First-principles data

## TiMoFe2As4 [Pm], on the lattice of CrMoFe2As4
PBEsol+DMFT results
Sommerfeld coefficient γ: 62.072 mJ/(mol K²)

## MoNb2ZrC4 [R-3m]
PBEsol+DMFT results
Sommerfeld coefficient γ: 6.584 mJ/(mol K²)